[r2SCAN] V6GeP (Pm-3, no. 200): plasma energy = 3.26 eV, root mean square (RMS) electron velocity on the Fermi surface = 2.30 ×10⁵ m/s, electrical resistivity times electron MFP = 12.6 ×10⁻¹⁶ Ω m²
[LDA] HfTi5W2Zn4 (I4/mmm, no. 139) (remark: doubtful: it includes the strain energy of another functional's geometry): formation energy per atom = -0.16 eV/atom
[r2SCAN] CaScGe (P4/nmm, no. 129): Ca local moment = 0.08 Bohr magnetons, Sc local moment = 0.47 Bohr magnetons, Ge local moment = -0.04 Bohr magnetons
[r2SCAN] rhombohedral gadolinium oxide fluoride: conduction-band effective mass = 8.10 mₑ
[r2SCAN] Sr7Nb6O21 (R-3, no. 148): formation energy per atom = -3.18 eV/atom
[r2SCAN] Zr3TlC2 (P63/mmc, no. 194): magnetic moment per atom = 0.00 μ_B/atom
[r2SCAN+DMFT at 600 K with a fixed double counting] CoCu3 (P-6m2, no. 187), double counting: fixed, bands: r2scan, kelvin: 600 (remark: with mostly assumed scattering): κel (DMFT, PM phase, T = 600 K) = 46.9 W/m-K
[r2SCAN+rVV10 and r2SCAN] C5H5Cs (Pnma): vibrational frequency with the highest IR intensity = 668 1/cm, integrated molar absorption coefficient of the strongest IR band = 416 km/mol, infrared intensity sum = 924 km/mol, highest polar longitudinal optical phonon frequency = 3215 1/cm
[HSE06] gallium(III) iodate (P63, no. 173), substitutional magnesium on the gallium site: transition level (+1/-1) above Ev = 0.87 eV, transition level (+1/-1) below Ec = 4.04 eV
[r2SCAN] SrBiVO5 (P-1, no. 2): bulk modulus K = 41 GPa
[r2SCAN] Ti4RhIn3 (P4/mmm, no. 123): CIELAB lightness L* = 76, colour parameter a* = 2, b* = 1, chroma C* = 2
[HSE06] α-aluminum(III) oxide (R-3c, no. 167), substitutional calcium on the aluminum site complexed with substitutional chlorine on the oxygen site: binding energy Eb (Fermi level at the valence band maximum, energy cost of separating the pair) = 0.29 eV, binding energy Eb (Fermi level in the middle of the gap, energy cost of separating the pair) = 1.02 eV, binding energy Eb (neutral pair from neutral constituents, energy cost of separating the pair) = 8.14 eV
[HSE06] Sn3Sc2Se6 (P-31m): computed band gap Eg = 0.47 eV
[r2SCAN+rVV10] CsRb2ScI6 (R3, no. 146): EFG tensor eigenvalue Vzz for Cs = 3.88 ×10²¹ V/m², electric field gradient asymmetry η at the cesium nucleus = 0.00, Cs quadrupolar coupling magnitude = 0.322 MHz, highest ν_NQR(Cs) = 0.069 MHz, EFG tensor eigenvalue Vzz for Sc = 0.026 ×10²¹ V/m², electric field gradient asymmetry η at the scandium nucleus = 0.00
[r2SCAN] LaRuSn (C2/m, no. 12): orbital-resolved DOS at EF for La 5d (eV⁻¹ per La atom) = 0.20, orbital-resolved DOS at EF for La 4f (eV⁻¹ per La atom) = 0.051, orbital-resolved DOS at EF for Ru 4d (eV⁻¹ per Ru atom) = 0.54, orbital-resolved DOS at EF for Sn 5s (eV⁻¹ per Sn atom) = 0.028, orbital-resolved DOS at EF for Sn 5p (eV⁻¹ per Sn atom) = 0.24
[r2SCAN] ScFeO3 (R-3c): lattice parameter a = 5.346 angstrom, unit-cell edge length c = 12.98 angstrom, crystal density = 4.614 g/cm^3, average nearest-neighbor distance ⟨dNN⟩ = 2.000 angstrom
[r2SCAN+rVV10 with HSE06 band edges] Fm-3m HfO2(111) with a Pnma BaI2(001) overlayer, lattice match 2: VBM of the film relative to the substrate = 1.67 eV, CBM of the film relative to the substrate = 0.137 eV
[r2SCAN+D3(BJ)] CaZnOS (P63mc): lowest zone-centre optic mode frequency (negative when imaginary) = 73.34 1/cm, orientationally averaged electronic relative permittivity εr,∞ = 4.453, static refractive index n(0) averaged over directions = 2.110, extraordinary minus ordinary refractive index = -0.146
[r2SCAN] ZnPtO2 (P42/m, no. 84): computed band gap Eg = 1.67 eV
[r2SCAN with spin–orbit coupling] CeMgSbN (P4/nmm, no. 129): SOC-induced valence-band spin splitting = 0.00 meV, valence-band linear Rashba/Dresselhaus spin-splitting coefficient = 0.00 eV Å, CB spin splitting = 0.00 meV, spin-splitting coefficient αCB = 0.00 eV Å
[PET-OMat-S (machine-learned potential)] HfInN2 (P4/nmm), 4 + 4 superlattice: volume = 12.6 A^3/atom
[PBEsol] Y2SnC (P63/mmc, no. 194), -3.6% uniaxial strain along [11-20]: volume = 21.4 A^3/atom
[HSE06] TiWCoCu (Pmmm, no. 47), +2% uniaxial strain along [001]: lowest zone-centre optic mode frequency (negative when imaginary) = 122.6 1/cm
[r2SCAN+U] NiU2O6 (P321, no. 150): Ni RMS displacement per axis at 0 K = 0.040 angstrom, U RMS displacement per axis at 0 K = 0.026 angstrom, O RMS displacement per axis at 0 K = 0.059 angstrom